compound, symmetry, method, result
dibarium ferrite, "Ama2, orthorhombic", r2SCAN, stabilisation energy of non-collinear magnetic order with respect to the lowest-energy collinear order 0.0 meV per magnetic atom; stabilisation energy of non-collinear magnetic order at fixed crystal structure 0.0 meV per magnetic atom; energy gain of noncoplanar order over the lowest coplanar or collinear state 0.0 meV per magnetic atom; energy gain of the lowest magnetic state found (collinear or noncollinear) over the trial's own order 0.0 meV per magnetic atom; net magnetization per magnetic atom after relaxation of the spin directions 0.00 μB; net magnetization after relaxing the spin orientations 0.00 T
Mn3Ir9B4, "R3m, rhombohedral", r2SCAN, stabilisation energy of non-collinear magnetic order with respect to the lowest-energy collinear order 20.6 meV per magnetic atom; stabilisation energy of non-collinear magnetic order at fixed crystal structure 21.7 meV per magnetic atom; energy gain of noncoplanar order over the lowest coplanar or collinear state 0.0 meV per magnetic atom; energy gain of the lowest magnetic state found (collinear or noncollinear) over the trial's own order 20.6 meV per magnetic atom; spin-spin angle θ_ij of the nearest noncollinear pair 120 degrees; net magnetization per magnetic atom after relaxation of the spin directions 0.00 μB